{"compound": "Ni2Cu7Be8Sn", "space_group": "P4/nmm", "method": "r2SCAN meta-GGA", "volume of the unit cell [Å³]": 380.2, "number of atoms in the cell": 36, "volume per atom [Å³]": 10.56}
{"compound": "Laves phase RbBi2", "method": "revTPSS", "volume of the unit cell [Å³]": 870.2, "number of formula units Z": 8, "volume per atom [Å³]": 36.26}